Calculations on Cd$_3$SeTe$_2$ (Imm2, orthorhombic) with MACE-MPA-0 (machine-learned potential) yield a conventional cell volume (12 atoms) of 412.5 Å³.